First-principles data

crystal	symmetry	functional	remark	result
Pb₂CdSSe₂	Imm2	r2SCAN	-	unit cell volume 315.8 Å³; number of atoms in the cell 12
CsScTe3	Cmcm	r²SCAN+rVV10	-	unit cell volume 748.6 Å³; number of formula units Z 4
NaFeS2	C2/m	LDA	not the ground state; doubtful	unit cell volume 278.4 Å³; number of formula units Z 4
Rb₂PbAc₆SnTe₆	Fm-3m	r²SCAN+rVV10	-	cell volume (64 atoms) 2530 Å³
CsTcF₆	Fm-3m	rSCAN	-	unit cell volume 913.9 Å³; number of formula units Z 4; volume per atom 28.56 Å³
Zn₂HgSe₃	I2₁2₁2₁	r²SCAN+SOC	-	cell volume 535.1 Å³; number of formula units Z 4
hcp Ti	-	EAM (force field)	-	cell volume V (2 atoms) 35.74 Å³
Ge₃Sn₃Si₂	Cm	PBEsol	-	unit cell volume (16 atoms) 417.1 Å³